When high-temperature tetragonal La2NiO4 is calculated with PBEsol+U, the static k value is 49.9.
We ran DFT-r2SCAN on Ba2AgAuO4 (C2/m) (remark: doubtful) and found that its static k value is 16.8.
When Ca2SeF2 (I4/mmm) is calculated with DFT-r2SCAN, the static k value is 14.4.
We ran r²SCAN and r²SCAN+rVV10 on ZnIn3AsSe4 (P1) and found that its static k value is 10.9.
When CaMg2CdO4 (calcium magnesium cadmium oxide) (Cmmm) is calculated with r²SCAN+D3(BJ)-ATM, the static k value is 32.1.
We ran r²SCAN and r²SCAN+rVV10 on rhombohedral WS2 and found that its static k value is 10.7.
We ran DFT-r2SCAN on CsKRb2Mg4As4 (I4mm) and found that its static k value is 10.7.
When VOF3 (P2_1/c) is calculated with r²SCAN and r²SCAN+rVV10, the static k value is 4.8.
When CsH2P (Amm2) is calculated with DFT-r2SCAN, the static k value is 9.3.
We ran DFT-r2SCAN on KSbClF3 (Pbca) and found that its static k value is 9.1.
We ran r²SCAN+D4 on UBi2O6 (uranium bismuth oxide) (P-3m1) (+3% (0001) biaxial strain) and found that its static k value is 48.6.
When CdSiP2 chalcopyrite (+1% (100) biaxial strain) is calculated with DFT-PBEsol, the static k value is 13.5.